Calculated properties

PBEsol run on GeTa3C3Sn (R3m) finished: unit cell volume (hexagonal axes, Z = 3) = 384.7 Å³, volume per atom = 16.03 Å³